rSCAN run on La [Im3̄m, no. 229] finished: unit cell volume (2 atoms) = 76.70 Å³
r2SCAN+rVV10 run on barium calcium mercury antimonide (BaCaHgSb₂) [Cmc2₁, no. 36] finished: unit cell volume (Z = 4) = 651.2 Å³
PET-MAD-S 1.6 (machine-learned potential) run on Ti₅Pt₃ intermetallic [P4̄m2, no. 115] finished: unit cell volume (Z = 1) = 124.7 Å³
r2SCAN meta-GGA run on Co7PtSi16 [Fm-3m] finished: unit cell volume (Z = 4) = 1236 Å³
r2SCAN meta-GGA run on strontium hafnium telluride (Sr₂HfTe₄) [Pbam, no. 55] finished: unit cell volume = 494.3 Å³, number of formula units Z = 2
r2SCAN meta-GGA run on RaThHg₂Pb₂ intermetallic [P6̄m2, no. 187] finished: unit cell volume (Z = 1) = 198.2 Å³
SevenNet-l3i5+D3(BJ) (machine-learned potential) run on CaCl2 [Fm-3m] finished: unit cell volume (Z = 4) = 296.0 Å³
DFT (PBEsol) run on Ca3MgO [Pm-3m] finished: unit cell volume (Z = 1) = 119.2 Å³, volume per atom = 23.84 Å³
r2SCAN meta-GGA run on potassium barium copper sulfide (KBa₃Cu₈S₈) [Pm, no. 6] finished: unit cell volume = 393.2 Å³, number of atoms in the cell = 20
r2SCAN+rVV10 run on thallium protactinium oxide (TlPa₃O₈) [R3̄m, no. 166] finished: unit cell volume (hexagonal axes) = 1067 Å³, number of atoms in the cell = 72
GFN1-xTB (tight binding) run on SiGe [P1, no. 1] finished: unit cell volume = 169.0 Å³, number of formula units Z = 4
r2SCAN+rVV10 run on AuHgCd [P3m1] finished: unit cell volume (3 atoms) = 61.32 Å³, volume per atom = 20.44 Å³
HSE06 hybrid DFT run on bismuth copper oxide (BiCuO₄) [Cmmm, no. 65] finished: unit cell volume (12 atoms) = 137.2 Å³, volume per atom = 11.44 Å³
r2SCAN meta-GGA run on ordered ScCd₀.₅Zn₀.₅ [Fm3̄m, no. 225] finished: unit cell volume (16 atoms) = 323.7 Å³
DFT (PBEsol) run on ThPb [R-3m] finished: unit cell volume (hexagonal axes, Z = 3) = 174.5 Å³
DFT-LDA run on PdPtTe2Se2 [P2/m] finished: unit cell volume = 129.0 Å³, number of formula units Z = 1